According to r²SCAN, AsGeTa (No. 129) has an average interband ε₂ between 800 and 2500 nm of 13. At the r²SCAN level, Ba<sub>2</sub>CuO<sub>6</sub>Pu (No. 87) shows a ΔE<sub>hull</sub> of 5 meV per atom, an E<sub>coh</sub> of 5.41 eV per atom, a theoretical density of 7.76 g/cm3 and a spin-orbit-corrected formation energy per atom of -2.638 eV per atom. At the r²SCAN level, AgFeGa<sub>2</sub>Rh<sub>4</sub> (No. 123) shows a DOS near E<sub>F</sub> (about ±0.2 eV) of 0.411 states/eV per atom, a spin polarization ratio near the Fermi energy of -31.88 % and a max. atomic spin moment m<sub>s</sub> of 3.398 μ_B. At the r²SCAN level, Bi<sub>10</sub>Mo<sub>3</sub>O<sub>24</sub> (No. 5) shows an upper bound on the polarization switching barrier of 68.8 meV per atom, an upper bound on the polar well depth of 68.8 meV per atom and a total-energy difference E(nonpolar reference) − E(polar) of 68.8 meV per atom. According to r2SCAN+U shifted to the HSE06 gap, CsAlVO(PO4)2·H2O (P21/c) has a direct-transition absorption onset at α = 1 × 10⁴ cm⁻¹ of 5.47 eV, a calculated blueshift of the absorption onset from the bandgap of 1.11 eV, a direct-transition absorption onset at α = 10 × 10⁴ cm⁻¹ of 7.01 eV, a direct optical absorption coefficient α at λ = 589 nm of 0.00 per μm and a η<sub>max</sub> of an ideal 0.5 μm thick solar cell (direct transitions only) of 0.0 %. According to r²SCAN, Ir<sub>3</sub>Si<sub>5</sub>Y<sub>2</sub> (No. 72) has a bare intraband plasma frequency ħω_p of 2.57 eV, a smallest principal Drude plasma energy ħω_p of 2.31 eV, a lowest bulk plasmon energy of 20.15 eV, an absorptance averaged over the solar spectrum in the opaque limit of 51 %, a luminous transmittance of a 10 nm thick film of 37 % and a spectral width of the hyperbolic regime of 0.00 eV. At the HSEsol level, C<sub>2</sub>Cr<sub>3</sub>Ga (No. 194) shows a net spin moment of 1.08 μ_B/atom. At the r2SCAN+U+rVV10 level, Cl<sub>6</sub>Cs<sub>2</sub>FePb (No. 71) shows a hole eff. mass (a direction) of 15 mₑ, a c-axis hole mass m<sub>h</sub>,c of 21 mₑ and a hole effective mass along the b axis of 42 mₑ. At the HSE12s level, InMg<sub>2</sub>Rh<sub>3</sub> (No. 65) (under uniaxial strain of -2.25% in the [100] direction) shows a lowest zone-center optical phonon frequency (negative if imaginary) of 98.57 cm⁻¹. According to GGA-PBEsol, chromous phosphide (No. 127) has a cell volume per atom of 11.5 Å3/atom. At the r²SCAN level, K2URuO6 (Fm-3m) shows a N_6d(E<sub>F</sub>) of U in states/(eV·U atom) of 0.023, a N_5f(E<sub>F</sub>) of U in states/(eV·U atom) of 0.67, a N_4d(E<sub>F</sub>) of Ru in states/(eV·Ru atom) of 1.23 and a N_2p(E<sub>F</sub>) of O in states/(eV·O atom) of 0.072. At the r²SCAN level, IrSSi (No. 14) shows a bulk modulus of 170 GPa. At the r²SCAN level, Ca<sub>2</sub>IrO<sub>6</sub>Ru (No. 14) shows an E<sub>f</sub> of -1.98 eV per atom. According to r2SCAN+rVV10, AlSSi (No. 166) has a shear modulus of elasticity of 27 GPa and an E of 66 GPa. At the r2SCAN with spin–orbit coupling level, mobile electrons in Bi<sub>4</sub>O<sub>4</sub>Se<sub>3</sub> (No. 38) (remark: The undoped crystal's own electrons and holes change the coefficient by 10 μV/K or more up to 10¹⁹ per cm³ at 600 K and up to 10²⁰ at 900 K, and the second set's often at heavier doping and lower temperature too. Those values, of which some even have their sign reversed, hang on the gap, and on giving electrons and holes the same relaxation time. r2SCAN usually makes a gap too narrow. HSE06 gives these bands a gap of 0.71 eV) shows a S (300 K, doping 1e+18 cm⁻³) of -480 μV/K, a S (300 K, doping 1e+19 cm⁻³) of -286 μV/K, a S (300 K, doping 1e+20 cm⁻³) of -112 μV/K and a S (300 K, doping 1e+21 cm⁻³) of -37 μV/K. According to r²SCAN, InGeSbO6 (P42nm) (at 300 K) has a frequency ω at which the normalized cumulative κ<sub>L</sub> reaches 50% of 85 cm⁻¹ and a frequency ω at which the normalized cumulative κ<sub>L</sub> reaches 90% of 212 cm⁻¹. At the r²SCAN level, Ag<sub>2</sub>F<sub>8</sub>Sn (No. 12) (remark: has imaginary modes) shows a phonon ω<sub>min</sub> (imaginary modes negative) of -26 cm⁻¹, a maximum phonon wavenumber of 600 cm⁻¹ and a highest long-wavelength LO phonon frequency ω<sub>LO</sub> of 600 cm⁻¹. According to r²SCAN, CaIrGaAl (Cmc21) has a mean Bader basin volume V<sub>Bader</sub> of Ca of 14.1 Å³, a mean Bader basin volume V<sub>Bader</sub> of Ir of 32.9 Å³, a mean Bader basin volume V<sub>Bader</sub> of Ga of 20.0 Å³ and a mean Bader basin volume V<sub>Bader</sub> of Al of 11.9 Å³. According to the study of a defect (r2SCAN, against HSE06's band edges), a N-site vacancy (VN) in Cl<sub>2</sub>HLa<sub>2</sub>N (No. 72) has an E<sub>form</sub> (mid-gap Fermi level, growth conditions favoring the defect) of -1.25 eV. At the r²SCAN level, BaSrAgGe3 (Fmmm) shows a first-neighbor distance r(Ge–Ge) of 2.50 Å, a shortest Ag–Ge bond length of 2.53 Å, a shortest Ba–Ge bond length of 3.44 Å and a shortest Sr–Ge bond length of 3.49 Å. At the HSE level, a Lu-for-La substitution (LuLa) (6-fold site) in AlB<sub>2</sub>La<sub>3</sub>Pt<sub>9</sub> (No. 164) (substituted fraction x = 1/6) shows a substitutional energy of 0.27 eV. At the r²SCAN level, CaIrP (I41md) shows an ω<sub>p</sub> of 3.15 eV, a √⟨v_F²⟩ of 3.72 ×10⁵ m/s, an electrical resistivity times electron MFP of 23.2 ×10⁻¹⁶ Ω m², a lowest plasma frequency ω<sub>p</sub> of 2.83 eV, a ħω_p (max) of 3.31 eV and a resistivity scaling figure of merit ρλ for the best axis of 19.1 ×10⁻¹⁶ Ω m². According to r2SCAN shifted to the HSE06 gap, ScMoO4F (C2/m) has a direct-transition absorption onset at α = 1 × 10⁴ cm⁻¹ of 5.29 eV, a calculated blueshift of the absorption onset from the bandgap of 0.03 eV, a direct-transition absorption onset at α = 10 × 10⁴ cm⁻¹ of 5.58 eV, a direct optical absorption coefficient α at λ = 589 nm of 0.00 per μm and a η<sub>max</sub> of an ideal 0.5 μm thick solar cell (direct transitions only) of 0.0 %. According to r²SCAN, Ba<sub>5</sub>BiPd<sub>2</sub> (No. 140) has a n(Ba 5p) per atom summed over filled states of 6.0, a Ba 5p-band center vs. E<sub>F</sub> (occupied states) of -14.45 eV, a n(Pd 4d) per atom summed over filled states of 9.7, a Pd 4d-band center vs. E<sub>F</sub> (occupied states) of -2.75 eV, a n(Bi 6s) per atom summed over filled states of 1.9 and a Bi 6s-band center vs. E<sub>F</sub> (occupied states) of -10.58 eV. According to r²SCAN, zinc-blende BP (F-43m) has a theoretical density of 2.97 g/cm3, an energy relative to competing phases of -294 meV per atom and an E<sub>coh</sub> of 5.27 eV per atom. In experiments on it, the density is 2.9 g/cm³ and the cohesive energy is 984 kJ/mol (heats of formation). According to HSE, AcVO4 (Pnma) has a calculated E<sub>g</sub> (direct) of 5.40 eV. At the r2SCAN+rVV10 with HSE06 band edges level, an Ag interstitial (Ag<sub>i</sub>) in chalcopyrite silver gallium ditelluride shows a transition level ε(+/0) measured from the VBM of 1.24 eV and a transition level ε(+/0) measured down from the CBM of 0.01 eV. According to r²SCAN, Cu2AsSe2S (Cmc21) has an E<sub>f</sub> of -0.19 eV per atom. At the r2SCAN+rVV10 level, H<sub>2</sub>IRbS (No. 51) shows a H quadrupolar coupling constant C<sub>Q</sub> (absolute value) of 0.132 MHz, a maximum hydrogen nuclear quadrupole resonance (NQR) frequency of 0.104 MHz, a zz component of the S electric-field-gradient tensor in its principal axis system of -19.7 ×10²¹ V/m², a S quadrupolar asymmetry parameter η<sub>Q</sub> of 0.67, a S quadrupolar coupling constant C<sub>Q</sub> (absolute value) of 33.1 MHz and a maximum sulfur nuclear quadrupole resonance (NQR) frequency of 17.8 MHz. At the r2SCAN+rVV10 level, As<sub>3</sub>La<sub>4</sub>Te (No. 47) shows a stiffness coefficient c<sub>11</sub> of 122 GPa, a stiffness coefficient c<sub>12</sub> of 20.8 GPa, a stiffness coefficient c<sub>13</sub> of 65.9 GPa, a stiffness coefficient c<sub>22</sub> of 167 GPa, a stiffness coefficient c<sub>23</sub> of 21.1 GPa and a stiffness coefficient c<sub>33</sub> of 121 GPa. According to r2SCAN+U shifted to the HSE06 gap, CaCo<sub>2</sub>O<sub>8</sub>P<sub>2</sub> (No. 15) has a refractive index at 589 nm nearly normal to the bc plane of 1.70, a refractive index along the b axis at 589 nm of 1.71 and a n(589 nm) at 5° from c of 1.72. According to r2SCAN, with independent particles, GaHf<sub>4</sub>N<sub>2</sub> (No. 194) has a thin-film extinction coefficient (k) at λ = 365 nm of 2.42 and a film RI at 365 nm of 2.32.